DFT results

According to DFT (r2SCAN), ZrV8W3 (space group P3m1) has a unscreened plasma energy of free electrons of 3.01 eV, a least unscreened plasma energy over polarisations of 2.03 eV, a lowest plasmon of 21.34 eV, a sunlight absorbed by an opaque piece of 38 %, a daylight through a 10 nm film of 12 % and a width of hyperbolic range of 0.00 eV. At the r2SCAN+rVV10 with HSE06 band edges level, tetragonal lanthanum oxyfluoride (100) grown on rutile cobalt(II) fluoride (100) shows a valence offset (film less substrate) of 0.287 eV and a conduction offset (film less substrate) of 1.71 eV. At the DFT (r2SCAN) level, CeHO (space group R-3m) shows an electron density of states mass of 8.0 m_e, an effective density of conduction states at 300 K of 5.6e+20 per cm³, a distance to the next conduction band of its spin of 0.02 eV, a hole mass of 8.4 m_e, a hole density of states mass of 9.1 m_e and an effective density of valence states at 300 K of 6.9e+20 per cm³. At the DFT (r2SCAN) level, Lu3Y5O12 (space group P1) shows a gap slope with pressure of 19.1 meV/GPa, a calculated gap slope with log volume of -2.95 eV, a calculated least direct gap slope with log volume of -2.98 eV and a hydrostatic bulk modulus of 155 GPa. According to DFT (r2SCAN), Ba2Zn2O2SeTe (space group P3m1) has a static dielectric constant of 11.6. According to DFT (r2SCAN), Zr3Pt (space group Pm-3n) has a formation energy of -0.60 eV/atom. According to r2SCAN+rVV10, I4/mmm MoSi2(101) on R-3 ZnTiO3(0001), fit 2 has a shortest distance across of 1.77 Å and an interface dipole of 1.40 eV. At the DFT (r2SCAN) level, cubic perovskite strontium metasilicate shows a lowest optical phonon at the zone centre (negative if imaginary) of 256.3 cm⁻¹, a mean lattice thermal conductivity at 300 K of 17.22 W/(m K) and a mean lattice thermal conductivity at 300 K with a single isotope of each element of 17.33 W/(m K).